Crystal; Symmetry; Functional; Result
Hf₂ZrGaN; Cmcm, orthorhombic; DFT-r2SCAN; "unit cell volume 331.6 Å³; number of atoms in the cell 20"
K3Cl2Br; P3m1; MACE-MPA-0+D3(BJ) (machine-learned potential); "volume of the unit cell 196.1 Å³; number of atoms in the cell 6; volume per atom 32.68 Å³"